First-principles data

SrMgAgSn2 (space group I-4m2) (+3% uniaxial strain along [001]) was studied in PBEsol+D3(BJ), where its cell volume per atom equals 24.8 A^3/atom.

Within r2SCAN, TiPd12Sn3 (space group P4/mmm, no. 123) is found to have a R at λ = 450 nm of 61 %, a R at λ = 550 nm of 68 %, a R at λ = 633 nm of 66 % and a R at λ = 650 nm of 65 %.

Ba3SrMg (space group C2/m) was studied in r2SCAN, where its η of the EFG at Sr equals 0.23 and its η of the EFG at Mg equals 0.17.

Within HSE06 + spin-orbit coupling, free holes in Ca4Nb2O9 (space group P2_1/c, no. 14) (remark: The holes are so heavy that they may hop rather than move in bands, which the calculation assumes) is found to have a Seebeck coefficient (1e+18 cm⁻³ doping, 300 K) of 737 μV/K, a Seebeck coefficient (1e+19 cm⁻³ doping, 300 K) of 539 μV/K, a Seebeck coefficient (1e+20 cm⁻³ doping, 300 K) of 341 μV/K and a Seebeck coefficient (1e+21 cm⁻³ doping, 300 K) of 148 μV/K.